Calculated properties

Within DFT (r2SCAN), In1 Y2 Zn1 (#123) is found to have an energy above the ground-state hull of 25 meV per atom, a cohesive energy of 3.54 eV/atom, a density of states at the Fermi level of 0.68 per eV per atom, a Sommerfeld constant without mass enhancement of 6.40 mJ/(mol K²) and a calculated density of 6.07 g/cm³.
Nb14 Pt1 Rh1 (#65) was studied in DFT (r2SCAN), where its energy above the ground-state hull equals 35 meV per atom, its cohesive energy equals 6.50 eV/atom, its density of states at the Fermi level equals 0.82 per eV per atom, its Sommerfeld constant without mass enhancement equals 30.9 mJ/(mol K²), its calculated density equals 9.49 g/cm³ and its ΔHf (incl. SOC) equals -0.179 eV/atom.